Computed values

CrSBr (Pmmn) | rev-vdW-DF2 | volume of the unit cell (Z = 2) 132.3 Å³
Bi4Te3SSe2 (Pm) | PBE+D3(BJ) | volume of the unit cell (10 atoms) 304.7 Å³
BaPt3Ga2 (P6/mmm) | r2SCAN | volume of the unit cell (Z = 1) 114.8 Å³
Ti4Mo3 (#12) | EAM (force field) | volume of the unit cell 234.6 Å³ | number of formula units Z 2